Compound; Space group; Theory; Gap slope with pressure [meV/GPa]; Theoretical gap slope with log volume [eV]; Theoretical least direct gap slope with log volume [eV]; Hydrostatic bulk modulus [GPa]
OS₃Zn₄; P4̄3m; r2SCAN; 19.5; -1.78; -1.78; 91.2